Calculated properties

| formula | space group | method | result |
|---|---|---|---|
| Au₄Zn₅ | C2/m | DFT (r2SCAN) | interband ε2 at 0.5 eV 92; interband ε2 at 0.75 eV 52; interband ε2 at 1 eV 22; interband ε2 at 1.25 eV 19; interband ε2 at 1.5 eV 20; interband ε2 at 2 eV 15 |
| Ta6Zn7 | R-3m | DFT (r2SCAN) | interband ε2 at 0.5 eV 75; interband ε2 at 0.75 eV 53; interband ε2 at 1 eV 45; interband ε2 at 1.25 eV 35; interband ε2 at 1.5 eV 29; interband ε2 at 2 eV 23 |
| La2Cu3Ga5 | P-4m2 | DFT (r2SCAN) | interband ε2 at 0.5 eV 83; interband ε2 at 0.75 eV 44; interband ε2 at 1 eV 35; interband ε2 at 1.25 eV 33; interband ε2 at 1.5 eV 27; interband ε2 at 2 eV 30 |
| Rh2PdAl3 | P4/mmm | DFT (r2SCAN) | interband ε2 at 0.5 eV 42; interband ε2 at 0.75 eV 41; interband ε2 at 1 eV 32; interband ε2 at 1.25 eV 17; interband ε2 at 1.5 eV 13; interband ε2 at 2 eV 10 |
| LaMg₅Pd₂ | Immm | DFT (r2SCAN) | interband ε2 at 3 eV 5.5; interband ε2 at 5 eV 3.2 |
| La5PTe4 | I4/mmm | r2SCAN+rVV10 | interband ε2 at 3 eV 3.6; interband ε2 at 5 eV 9.5 |
| Ta₅Nb₂Pt | C2/m | DFT (r2SCAN) | interband ε2 at 0.5 eV 136; interband ε2 at 0.75 eV 85; interband ε2 at 1 eV 60; interband ε2 at 1.25 eV 43; interband ε2 at 1.5 eV 33; interband ε2 at 2 eV 24 |
| HfZnAl | P-6m2 | DFT (r2SCAN) | interband ε2 at 0.5 eV 20; interband ε2 at 0.75 eV 19; interband ε2 at 1 eV 22; interband ε2 at 1.25 eV 24; interband ε2 at 1.5 eV 21; interband ε2 at 2 eV 18 |
| Mn₆Zn₂CN | P4/mmm | DFT (r2SCAN) | interband ε2 at 3 eV 12; interband ε2 at 5 eV 7.9 |
| La₂IrZnC | P4/mmm | DFT (r2SCAN) | interband ε2 at 0.5 eV 61; interband ε2 at 0.75 eV 43; interband ε2 at 1 eV 19; interband ε2 at 1.25 eV 21; interband ε2 at 1.5 eV 26; interband ε2 at 2 eV 14 |
| BaTi₃Bi₄ | Fmmm | r2SCAN+rVV10 | interband ε2 at 0.5 eV 8.0; interband ε2 at 0.75 eV 14; interband ε2 at 1 eV 27; interband ε2 at 1.25 eV 30; interband ε2 at 1.5 eV 31; interband ε2 at 2 eV 17 |
| Mg₃InSn₄ | P4/mmm | DFT (r2SCAN) | interband ε2 at 0.5 eV 104; interband ε2 at 0.75 eV 50; interband ε2 at 1 eV 34; interband ε2 at 1.25 eV 39; interband ε2 at 1.5 eV 29; interband ε2 at 2 eV 22 |